Simulation summary

1. CaSe4Sr in Imma: DFT (PBEsol) density of states within about 0.4 eV of the Fermi level 0.347 states/eV per atom, energy relative to the C2/m order -1.916 meV/atom
2. HfVS2Se2 in P2/m: MS0 density of states within about 0.4 eV of the Fermi level 0.323 states/eV per atom, spin polarisation near the Fermi level 61.11 %, largest spin moment on one atom 1.384 μB
3. AlGaZr6 in P-6m2, neutral Zr monovacancy (VZr) (site 2 of 2), supercell of 24 atoms: rev-vdW-DF2 density of states within about 0.4 eV of the Fermi level 0.965 states/eV per atom
4. AsNi2Sn in Pmmn: optB88-vdW density of states within about 0.4 eV of the Fermi level 0.529 states/eV per atom
5. SeTa2 in P4/nmm, Sb on the Ta site (SbTa) (13-fold site), dopant: Sb, 6.25%: OFR2 (remark: doubtful: the average over energy may be far from the value at the Fermi level itself, and can even change the other way) density of states within about 0.4 eV of the Fermi level 0.456 states/eV per atom
6. TaNb2WS8 in R3m, neutral S vacancy (site 6 of 8), 36-atom cell: HSE06+D3(BJ) density of states within about 0.4 eV of the Fermi level 0.380 states/eV per atom
7. MoS4Se4V3 in P3m1: rev-vdW-DF2 density of states within about 0.4 eV of the Fermi level 0.617 states/eV per atom, spin polarisation near the Fermi level -0.11 %, largest spin moment on one atom 0.265 μB
8. AuC3Ta4 in P6_3/mmc, In on the Au site (InAu), dopant: In, 25%: HSE12s density of states within about 0.4 eV of the Fermi level 0.307 states/eV per atom